Calculated properties

| Compound | Symmetry | Case | Functional | Result | experiment |
|---|---|---|---|---|---|
| Y2Te4O11 | C2/c | mobile electrons | r²SCAN with spin–orbit coupling | S at carrier concentration 1e+18 cm⁻³ and T = 600 K -750 uV/K; S at carrier concentration 1e+19 cm⁻³ and T = 600 K -551 uV/K; S at carrier concentration 1e+20 cm⁻³ and T = 600 K -354 uV/K; S at carrier concentration 1e+21 cm⁻³ and T = 600 K -160 uV/K | - |
| Pd | Fm-3m | ISPIN = 1 | r²SCAN | density ρ 11.84 g cm⁻³; cohesive energy 4.09 eV atom⁻¹; N(EF) 2.314 per eV per atom | Pd (Fm-3m): density 12 g/cm³ (near STP), cohesive energy 93 kcal/mol (heat of atomization) |
| Sc6WO12 (scandium tungsten oxide) | R-3 | - | r²SCAN | elastic constant C11 277 GPa; elastic constant C12 138 GPa; elastic constant C13 118 GPa; elastic constant C33 326 GPa; elastic constant C44 100 GPa; elastic constant C14 -19.6 GPa | - |
| Y2CrAgC (yttrium chromium silver carbide) | P4/mmm | - | r²SCAN with spin–orbit coupling | orbital moment of Cr for a-axis magnetisation -0.024 μ_B | - |
| SrCaPd5Ge2 | P4/mmm | - | r²SCAN | G 27.2 GPa; E 74.3 GPa; Poisson's ratio σ 0.36; density ρ 7.92 g cm⁻³; bulk modulus −V(∂P/∂V) 91.2 GPa; elastic anisotropy index Aᵁ 0.63 | - |
| K3GaO3 | C2/m | - | r²SCAN | bulk/shear modulus ratio 2.41; longitudinal wave velocity 4.66 km s⁻¹; transverse speed of sound 2.41 km s⁻¹; mean sound velocity vm 2.70 km s⁻¹; ΘD 308 K; minimum phonon thermal conductivity 0.78 W/mK | - |
| P2S3 | P21/c | - | r²SCAN+rVV10 | G 12.7 GPa; E 31.4 GPa; Poisson's ratio σ 0.24; density ρ 2.32 g cm⁻³; bulk modulus −V(∂P/∂V) 13.6 GPa; elastic anisotropy index Aᵁ 6.5 | - |
| Al3PdRhNiZr3 | P-6 | - | r²SCAN | energy of the highest-frequency phonon mode 42 meV | - |